{"compound": "Ti2Y2O7 on a GaN substrate", "method": "r²SCAN with hybrid band edges", "remark": "a learned potential made the glass; this method failed a lab check: barrier for electrons", "electron tunneling barrier [eV]": 1.019}
{"compound": "amorphous Be0.9Er0.1O1.05 on Ge", "method": "r²SCAN with hybrid band edges", "remark": "a learned potential made the glass; this method failed its lab check; 4f levels left out", "electron tunneling barrier [eV]": 3.833, "hole tunneling barrier [eV]": 3.253}
{"compound": "Yb/CdZnTe2 (001) interface", "method": "r²SCAN with HSE06 band edges", "remark": "this method failed a lab check: a barrier's change between two contacts on one III–V crystal; this method failed a lab check: a barrier's change between two nitrides or other such compounds on Si or Ge", "Schottky barrier Φn [eV]": -0.23, "Schottky barrier Φp [eV]": 1.71}
{"compound": "PdGa5/c-BN (110) interface", "method": "r²SCAN with HSE06 band edges", "remark": "this method failed its lab check", "Schottky barrier Φn [eV]": 2.23, "Schottky barrier Φp [eV]": 3.55}
{"compound": "interface between Pt (111) and In2O3 (0001) (corundum structure)", "method": "r²SCAN+rVV10 with HSE06 band edges", "Schottky barrier Φn [eV]": 0.71}
{"compound": "cubic Fe4N (111)/cubic K2S (111) interface", "method": "r²SCAN+rVV10 with HSE06 band edges", "remark": "this method failed a lab check: a barrier's change between two metals on one substrate", "Schottky barrier Φn [eV]": 0.88, "Schottky barrier Φp [eV]": 2.48}
{"compound": "P-6m2 TaN(10-10) on Fm-3m RbF(100)", "method": "r²SCAN+rVV10 with HSE06 band edges", "remark": "this method failed a lab check: a barrier's change between two metals on one substrate", "Schottky barrier Φn [eV]": 4.20, "Schottky barrier Φp [eV]": 3.54}
{"compound": "WSi2 on InAlP2(110)", "method": "r²SCAN with HSE06 band edges", "remark": "this method failed a lab check: a barrier's change between two contacts on one III–V crystal; this method failed a lab check: a barrier's change between two nitrides or other such compounds on Si or Ge", "Schottky barrier Φn [eV]": 1.01, "Schottky barrier Φp [eV]": 1.22}
{"compound": "ZrB2(0001)/GaN(0001) interface", "method": "DFT-HSE06", "remark": "the cell has a built-in field; an idealized interface; the same calculation in r2SCAN failed its lab check on Si and Ge", "n-type Schottky barrier height [eV]": 1.53, "hole Schottky barrier height [eV]": 1.67}
{"compound": "VCoSi/AlN (000-1) interface", "method": "r²SCAN with HSE06 band edges", "remark": "this method failed its lab check", "Schottky barrier Φn [eV]": 2.68, "Schottky barrier Φp [eV]": 2.93}
{"compound": "tetragonal Y2BiO2 (101)/tetragonal CuBSe2 (110) interface", "method": "r²SCAN+rVV10 with HSE06 band edges", "remark": "this method failed a lab check: a barrier's change between two metals on one substrate", "Schottky barrier Φn [eV]": 1.01, "Schottky barrier Φp [eV]": 1.33}
{"compound": "WSSe monolayer (S side down)/Ti (11-20)", "method": "r²SCAN+rVV10 with HSE06 band edges", "remark": "the sheet didn't stay whole; this method failed a lab check: a barrier's change between two contacts, against spectra", "Schottky barrier Φn [eV]": 0.849, "Schottky barrier Φp [eV]": 1.08}